First-principles data

At the HSE12 level, the (100) surface of Cd3Zn3S4Se2 (space group C2) (18.1 Å film) shows a theoretical smallest direct gap of 2.902 eV.

According to DFT (r2SCAN), MoW<sub>2</sub>TaB<sub>4</sub> (space group Pmm2, #25) has an elastic constant (C11) of 585 GPa, an elastic constant (C12) of 211 GPa, an elastic constant (C13) of 222 GPa, an elastic constant (C22) of 556 GPa, an elastic constant (C23) of 225 GPa and an elastic constant (C33) of 555 GPa.

According to hybrid DFT (HSE06), Si<sub>Al</sub> in Al<sub>2</sub>Bi<sub>2</sub>SrO<sub>7</sub> (space group R32, #155) (substitution level 1/8) (remark: doubtful) has a net spin moment of the cell of 1 μB.

At the HSE06 with r²SCAN's spin-orbit shift level, the 2D heterostructure WSeS/Mo<sub>x</sub>W<sub>1−x</sub>Te<sub>2</sub> (x = 0.75) shows a theoretical lower sheet's gap of 1.328 eV and a theoretical upper sheet's gap of 1.904 eV.

According to r²SCAN+D3(BJ), CuC<sub>2</sub>NH<sub>2</sub>Br (space group P-1, #2) (-2.4% equibiaxial strain in (010)) has a lowest optical phonon at the zone centre (negative if imaginary) of 44.78 cm⁻¹.

At the DFT (r2SCAN) level, clinocervantite (antimony dioxide) shows a mean electron effective mass of 0.82 electron masses.

At the hybrid DFT (HSE06) level, Va<sub>O</sub> in Na<sub>3</sub>VO<sub>4</sub>·3H<sub>2</sub>O (space group R3, #146) (3a site at (0, 0, 0.81)) (remark: further charges may be stable) shows a transition level below conduction band (+1/0) of 1.99 eV.

At the DFT (r2SCAN) level, half-Heusler YPdSb (space group F-43m) (at 600 K) shows a lattice thermal conductivity of 3.3 W/(m K), an isotopically pure lattice thermal conductivity of 3.3 W/(m K), a lattice thermal conductivity in 100 nm grains of 2.5 W/(m K), a lattice thermal diffusivity of 1.9 mm²/s, an isochoric heat capacity of 1.73 MJ/(m³ K) and a heat capacity weighted anharmonic linewidth percent of frequency of 1.5.

At the DFT (r2SCAN) level, CoNbB<sub>2</sub> (space group Pnma, #62) shows a net magnetic moment of 0.00 μB per atom.

According to DFT (PBEsol), Co<sub>3</sub>V (space group P6<sub>3</sub>/mmc, #194) (-1.5% equibiaxial strain in (0001)) (remark: doubtful: the average over energy may be far from the value at the Fermi level itself, and can even change the other way) has a density of states within about 0.4 eV of the Fermi level of 0.981 states/eV per atom.

According to DFT (r2SCAN), ZrRuRhZn (space group Pmmm) has an elastic constant (C11) of 270 GPa, an elastic constant (C12) of 155 GPa, an elastic constant (C13) of 166 GPa, an elastic constant (C22) of 273 GPa, an elastic constant (C23) of 137 GPa and an elastic constant (C33) of 270 GPa.

At the DFT (r2SCAN) level, InHgF (space group P4/nmm, #129) shows a states at the Fermi level per eV per atom of its element (Hg 5d) of 0.001, a states at the Fermi level per eV per atom of its element (In 5s) of 0.050, a states at the Fermi level per eV per atom of its element (In 5p) of 0.095 and a states at the Fermi level per eV per atom of its element (F 2p) of 0.012.

According to DFT (r2SCAN), bcc metallic silver has a colour CIELAB (L*) of 99, a colour CIELAB (a*) of -1, a colour CIELAB (b*) of 2 and a colour CIELAB (C*) of 3.

At the r²SCAN shifted to the HSE06 gap level, AuGdOSe (space group Cmme, #67) shows a theoretical onset above band gap of 0.57 eV, an onset of direct absorption at 10 per μm of 2.30 eV, a direct absorption at 589 nm of 3.3 per μm and an efficiency of an ideal solar cell 0.5 μm thick by direct absorption of 20.0 %.

At the DFT (r2SCAN) level, Al<sub>2</sub>GaAs<sub>3</sub> (space group Cc, #9) shows a volume of 22.9 Å³ per atom.

At the r²SCAN+SOC level, C<sub>10</sub>H<sub>14</sub>BrN<sub>3</sub>O<sub>2</sub> (space group Cc, #9) shows a valence spin splitting of 0.00 meV and a conduction spin splitting of 0.00 meV.